DFT results

At the r2SCAN level, Ti₂NbC₂N (I4mm, No. 107) shows a lowest q = 0 optical phonon frequency ν_opt (minus sign if imaginary) of 208.7 cm-1.